First-principles data

We ran r²SCAN+rVV10 on a fcc Ni(110)/cubic CdSe(110) junction (remark: this method failed a lab check: work of separation) and found that its work of separation per unit area is 1.93 J m⁻². When a cubic RbF(100)/tetragonal CuInSe2(110) junction is calculated with r²SCAN+rVV10, the work of separation per unit area is 0.33 J m⁻², the shortest interatomic distance across the interface is 2.09 Å and the interfacial dipole is -1.62 eV. When a bcc Na(110)/orthorhombic AlGaN2(100) [wurtzite (11-20)] junction is calculated with r²SCAN+rVV10 (remark: this method failed a lab check: work of separation), the work of separation per unit area is 0.924 J m⁻². We ran r²SCAN+rVV10 on BL TaCo2Te2 (remark: this method failed a lab check: work of separation) and found that its separation energy per unit area is 0.377 J m⁻². When R-3m SrNiF6(11-20) on P41212 TeO2(101) is calculated with r²SCAN+rVV10, the work of separation per unit area is 0.458 J m⁻², the shortest interatomic distance across the interface is 2.03 Å and the interfacial dipole is 1.94 eV. When a rock-salt TbAs(100)/rhombohedral La4Ti3O12(0001) junction is calculated with r²SCAN+rVV10 (remark: this method failed a lab check: work of separation), the work of separation per unit area is 0.82 J m⁻². When P4/nmm LaOF(100) on P2/c MgWO4(110) is calculated with r²SCAN+rVV10, the work of separation per unit area is 0.92 J m⁻², the shortest interatomic distance across the interface is 1.92 Å and the interfacial dipole is -2.60 eV. We ran r²SCAN+rVV10 on Ag(111)/C-terminated tungsten carbide-structured WC(0001) and found that its interface separation energy is 2.53 J m⁻², its adhesion work (no more than twice the surface energy of the metal) is 2.48 J m⁻², its equilibrium contact angle is 0 ° and its film–substrate separation is 1.85 Å. When a tetragonal TiSb2(112)/oP10-CrB4(001) junction is calculated with r²SCAN+rVV10, the work of separation per unit area is 2.88 J m⁻², the shortest interatomic distance across the interface is 2.39 Å and the contact potential difference Φ(film) − Φ(substrate) is -0.32 eV. We ran r²SCAN+rVV10 on a cubic AlP(100)/rhombohedral RbLaO2(10-14) junction, fit 2 and found that its work of separation per unit area is 1.58 J m⁻², its shortest interatomic distance across the interface is 1.78 Å and its interfacial dipole is 3.69 eV. We ran r²SCAN+rVV10 on a hexagonal Mg(10-11)/C49 ZrSi2(021) junction and found that its work of separation per unit area is 1.91 J m⁻², its shortest interatomic distance across the interface is 2.59 Å and its contact potential difference Φ(film) − Φ(substrate) is -1.03 eV. When a cubic ThN(111)/monoclinic Co2Al9(101) junction is calculated with r²SCAN+rVV10, the work of separation per unit area is 3.13 J m⁻² and the shortest interatomic distance across the interface is 2.31 Å. We ran r²SCAN+rVV10 on Fm-3m SrO(100) on R-3m LiCoO2(10-14) and found that its work of separation per unit area is 0.842 J m⁻², its shortest interatomic distance across the interface is 2.06 Å and its interfacial dipole is -1.32 eV. We ran r²SCAN+rVV10 on a hexagonal BN(0001)/orthorhombic GeF2(101) junction and found that its work of separation per unit area is 0.220 J m⁻², its shortest interatomic distance across the interface is 3.20 Å and its interfacial dipole is -0.119 eV. We ran r²SCAN+rVV10 on a tetragonal Ir3Si(001)/C-type Lu2O3(100) junction (remark: this method failed a lab check: work of separation) and found that its work of separation per unit area is 1.70 J m⁻². When an orthorhombic Nb2B3(010)/tetragonal MoO2(100) junction is calculated with r²SCAN+rVV10, the work of separation per unit area is 3.14 J m⁻², the shortest interatomic distance across the interface is 2.04 Å and the contact potential difference Φ(film) − Φ(substrate) is -2.19 eV.